First-principles data

formula & space group & method & result \\
\hline
Zr2Fe3Cu & P63/mmc & r²SCAN & convex hull distance ΔE_hull 64 meV/atom; cohesive energy 5.01 eV/atom; total density of states (TDOS) at EF 0.72 per eV per atom; unenhanced Sommerfeld coefficient γ 10.26 mJ/(mol K²); theoretical density 7.75 g cm⁻³ \\
Ca-Cu-Al compound CaCu₄Al & Cmmm & r²SCAN & convex hull distance ΔE_hull 0.0 meV/atom; cohesive energy 3.75 eV/atom; total density of states (TDOS) at EF 0.46 per eV per atom; unenhanced Sommerfeld coefficient γ 6.54 mJ/(mol K²); theoretical density 5.78 g cm⁻³ \\
Hf-Zn-Ga compound Hf₃Zn₂Ga₂ & Immm & r²SCAN & convex hull distance ΔE_hull 36 meV/atom; cohesive energy 4.39 eV/atom; total density of states (TDOS) at EF 0.50 per eV per atom; unenhanced Sommerfeld coefficient γ 8.19 mJ/(mol K²); theoretical density 10.93 g cm⁻³; formation energy per atom including spin-orbit coupling -0.432 eV/atom \\
Ti₈Si₂C₃N₃ & P3̄m1 & r²SCAN & convex hull distance ΔE_hull 45 meV/atom; cohesive energy 6.53 eV/atom; total density of states (TDOS) at EF 0.31 per eV per atom; unenhanced Sommerfeld coefficient γ 11.5 mJ/(mol K²); theoretical density 4.79 g cm⁻³ \\
La8CoNi2Rh & P2/m & r²SCAN & convex hull distance ΔE_hull 70 meV/atom; cohesive energy 4.45 eV/atom; total density of states (TDOS) at EF 0.78 per eV per atom; unenhanced Sommerfeld coefficient γ 22.1 mJ/(mol K²); theoretical density 6.25 g cm⁻³ \\
yttrium iron carbide (Y₂FeC₄) & Ibam & r²SCAN & convex hull distance ΔE_hull 6 meV/atom; cohesive energy 6.54 eV/atom; total density of states (TDOS) at EF 0.03 per eV per atom; unenhanced Sommerfeld coefficient γ 0.42 mJ/(mol K²); theoretical density 5.19 g cm⁻³ \\
Sc₅SbTe₄ & Immm & r2SCAN+rVV10 & convex hull distance ΔE_hull 57 meV/atom; cohesive energy 4.66 eV/atom; total density of states (TDOS) at EF 0.66 per eV per atom; unenhanced Sommerfeld coefficient γ 15.4 mJ/(mol K²); theoretical density 5.66 g cm⁻³; formation energy per atom including spin-orbit coupling -1.267 eV/atom \\
ZrPdAs & P-62m & r²SCAN & convex hull distance ΔE_hull 56 meV/atom; cohesive energy 5.20 eV/atom; total density of states (TDOS) at EF 0.67 per eV per atom; unenhanced Sommerfeld coefficient γ 4.77 mJ/(mol K²); theoretical density 8.73 g cm⁻³ \\
RbIrCdIn2 & P4/mmm & r²SCAN & convex hull distance ΔE_hull 0.0 meV/atom; cohesive energy 3.02 eV/atom; total density of states (TDOS) at EF 0.19 per eV per atom; unenhanced Sommerfeld coefficient γ 2.30 mJ/(mol K²); theoretical density 7.16 g cm⁻³; formation energy per atom including spin-orbit coupling -0.278 eV/atom \\
Y-Cu-Bi compound Y₁₂Cu₆Bi & Im3̄ & r²SCAN & convex hull distance ΔE_hull 23 meV/atom; cohesive energy 4.21 eV/atom; total density of states (TDOS) at EF 0.86 per eV per atom; unenhanced Sommerfeld coefficient γ 38.4 mJ/(mol K²); theoretical density 5.61 g cm⁻³; formation energy per atom including spin-orbit coupling -0.247 eV/atom \\
nickel gallium silicide (Ni₁₄GaSi) & P4/mmm & r²SCAN & convex hull distance ΔE_hull 31 meV/atom; cohesive energy 4.69 eV/atom; total density of states (TDOS) at EF 1.17 per eV per atom; unenhanced Sommerfeld coefficient γ 44.0 mJ/(mol K²); theoretical density 8.95 g cm⁻³ \\
lanthanum gallium nitride (La₇Ga₃N₂) & Cmmm & r²SCAN & convex hull distance ΔE_hull 65 meV/atom; cohesive energy 4.65 eV/atom; total density of states (TDOS) at EF 0.69 per eV per atom; unenhanced Sommerfeld coefficient γ 19.6 mJ/(mol K²); theoretical density 6.39 g cm⁻³ \\
Hf-Ni-Cu-Al compound Hf₂NiCu₃Al₂ & P3m1 & r²SCAN & convex hull distance ΔE_hull 17 meV/atom; cohesive energy 4.97 eV/atom; total density of states (TDOS) at EF 0.34 per eV per atom; unenhanced Sommerfeld coefficient γ 6.40 mJ/(mol K²); theoretical density 9.29 g cm⁻³; formation energy per atom including spin-orbit coupling -0.439 eV/atom \\
Sc-Pd-Ga compound Sc₄Pd₃Ga₁₆ & P4/mmm & r²SCAN & convex hull distance ΔE_hull 0.0 meV/atom; cohesive energy 3.74 eV/atom; total density of states (TDOS) at EF 0.23 per eV per atom; unenhanced Sommerfeld coefficient γ 12.7 mJ/(mol K²); theoretical density 6.83 g cm⁻³ \\
MgPt9Zn2 & P4/mmm & r²SCAN & convex hull distance ΔE_hull 0.0 meV/atom; cohesive energy 5.10 eV/atom; total density of states (TDOS) at EF 0.90 per eV per atom; unenhanced Sommerfeld coefficient γ 25.6 mJ/(mol K²); theoretical density 17.74 g cm⁻³; formation energy per atom including spin-orbit coupling -0.425 eV/atom \\
Ta-Ir compound Ta₃Ir₅ & Cmmm & r²SCAN & convex hull distance ΔE_hull 49 meV/atom; cohesive energy 8.09 eV/atom; total density of states (TDOS) at EF 0.56 per eV per atom; unenhanced Sommerfeld coefficient γ 10.56 mJ/(mol K²); theoretical density 20.23 g cm⁻³; formation energy per atom including spin-orbit coupling -0.661 eV/atom \\
Ca-Ni-Rh-Ga compound CaNi₂RhGa₄ & R3̄m & r²SCAN & convex hull distance ΔE_hull 80 meV/atom; cohesive energy 4.01 eV/atom; total density of states (TDOS) at EF 0.43 per eV per atom; unenhanced Sommerfeld coefficient γ 8.00 mJ/(mol K²); theoretical density 6.87 g cm⁻³ \\
Ti4WIr3 & I4/mmm & r²SCAN & convex hull distance ΔE_hull 0.0 meV/atom; cohesive energy 6.81 eV/atom; total density of states (TDOS) at EF 0.49 per eV per atom; unenhanced Sommerfeld coefficient γ 9.28 mJ/(mol K²); theoretical density 13.18 g cm⁻³; formation energy per atom including spin-orbit coupling -0.790 eV/atom \\
manganese tantalum selenide (Mn₂TaSe₄) & P1̄ & r²SCAN & convex hull distance ΔE_hull 110 meV/atom; cohesive energy 4.33 eV/atom; total density of states (TDOS) at EF 0.06 per eV per atom; unenhanced Sommerfeld coefficient γ 0.98 mJ/(mol K²); theoretical density 6.79 g cm⁻³; formation energy per atom including spin-orbit coupling -0.828 eV/atom \\
Sc2Mn2C3 & C2/m & r²SCAN & convex hull distance ΔE_hull 37 meV/atom; cohesive energy 5.74 eV/atom; total density of states (TDOS) at EF 0.34 per eV per atom; unenhanced Sommerfeld coefficient γ 5.60 mJ/(mol K²); theoretical density 4.76 g cm⁻³ \\
Sr3Au4Sb2 & C2/m & r2SCAN+rVV10 & convex hull distance ΔE_hull 33 meV/atom; cohesive energy 3.85 eV/atom; total density of states (TDOS) at EF 0.23 per eV per atom; unenhanced Sommerfeld coefficient γ 4.86 mJ/(mol K²); theoretical density 8.95 g cm⁻³; formation energy per atom including spin-orbit coupling -0.885 eV/atom \\
La2ThPuSe4 & P2/m & r2SCAN+rVV10 & convex hull distance ΔE_hull 7 meV/atom; cohesive energy 5.71 eV/atom; total density of states (TDOS) at EF 0.63 per eV per atom; unenhanced Sommerfeld coefficient γ 11.92 mJ/(mol K²); theoretical density 8.27 g cm⁻³; formation energy per atom including spin-orbit coupling -2.023 eV/atom \\
LaGa5 & I4/mmm & r²SCAN & convex hull distance ΔE_hull 11 meV/atom; cohesive energy 3.49 eV/atom; total density of states (TDOS) at EF 0.24 per eV per atom; unenhanced Sommerfeld coefficient γ 3.30 mJ/(mol K²); theoretical density 6.62 g cm⁻³ \\
Sc-Cu-Zn compound ScCuZn₂ & F4̄3m & r²SCAN & convex hull distance ΔE_hull 31 meV/atom; cohesive energy 3.02 eV/atom; total density of states (TDOS) at EF 0.36 per eV per atom; unenhanced Sommerfeld coefficient γ 3.40 mJ/(mol K²); theoretical density 6.65 g cm⁻³ \\